Computed values

| Crystal | Space group | Functional | Result |
|---|---|---|---|
| U$_4$Tl$_3$O$_{12}$ | P4/mmm | r²SCAN | unit cell volume 314.6 Å³; number of formula units Z 1 |
| Ge$_2$Sn$_3$S$_2$Se$_8$ | P3m1 | rev-vdW-DF2 | cell volume 362.2 Å³; number of formula units Z 1 |
| LuAt$_3$ | Cmcm | PET-MAD-S 1.6+D3(BJ) (machine-learned potential) | conventional cell volume (Z = 4) 640.9 Å³ |
| Sn$_2$MgBeP$_4$ | I$\bar{4}$2m | GGA-PBEsol | unit cell volume 351.1 Å³; number of atoms in the cell 16 |